DFT results

Within r2SCAN, monoclinic TiNb4MoSn2 (Pm, No. 6) is found to have a unit-cell volume of 144.7 Å³ and a number of formula units Z of 1.

Within MACE-MPA-0 (machine-learned potential), orthorhombic Mo2CuB2 (Immm, No. 71) is found to have a unit-cell volume (Z = 2) of 106.1 Å³.

orthorhombic Ti3Co4Si4 (Immm, No. 71) was studied in PBE, where its unit-cell volume (Z = 2) equals 282.9 Å³.

AgAlS2 (P3m1) was studied in r2SCAN, where its unit-cell volume equals 73.17 Å³ and its number of atoms in the cell equals 4.

rock-salt CaS (Fm-3m) was studied in PBE, where its unit-cell volume (Z = 4) equals 186.2 Å³.

rhombohedral Ba4Mn3HfO12 (R-3m, No. 166) was studied in r2SCAN+U, where its unit-cell volume (hexagonal axes, Z = 3) equals 800.4 Å³.

cubic MnNi3Se4 (P-43m, No. 215) was studied in PBEsol, where its unit-cell volume equals 146.4 Å³, its number of atoms in the cell equals 8 and its volume per atom equals 18.30 Å³.

rutile VO2 (P42/mnm, No. 136) was studied in PBEsol, where its unit-cell volume (Z = 2) equals 57.66 Å³ and its volume per atom equals 9.609 Å³.

Within r2SCAN, orthorhombic Al2TaNbO8 (Pnc2, No. 30) is found to have a unit-cell volume of 240.7 Å³ and a number of formula units Z of 2.

Within PET-OMat-S (machine-learned potential), Mn3CrAl2B4 (Cm) is found to have a unit-cell volume (Z = 2) of 183.0 Å³.

Mo3Ir (Pm-3n) was studied in r2SCAN, where its unit-cell volume equals 123.1 Å³, its number of atoms in the cell equals 8 and its volume per atom equals 15.39 Å³.

Within r2SCAN+U, olivine MgMnSiO4 is found to have a unit-cell volume (28 atoms) of 309.7 Å³.

Within MACE-MPA-0 (machine-learned potential), KNaS (Pnma) is found to have a unit-cell volume (12 atoms) of 306.1 Å³ and a volume per atom of 25.51 Å³.

Within MACE-MPA-0 (machine-learned potential), rhombohedral Pb6MgSe7 (R-3m, No. 166) is found to have a unit-cell volume (hexagonal axes, 42 atoms) of 1210 Å³.

Within optB88-vdW, CoAlF6 (R-3) is found to have a unit-cell volume (hexagonal axes, Z = 3) of 263.2 Å³ and a volume per atom of 10.97 Å³.

Within HSE06, Ca3Nb2O8 (Cmce) is found to have a unit-cell volume of 792.5 Å³ and a number of atoms in the cell of 52.